Ca$_{5}$Si$_{2}$As$_{6}$ [Pbam] by DFT-r2SCAN -> V/N 23.8 Å3/atom
Sr$_{2}$InAlO$_{5}$ [I4/mmm] by DFT-r2SCAN -> V/N 14.8 Å3/atom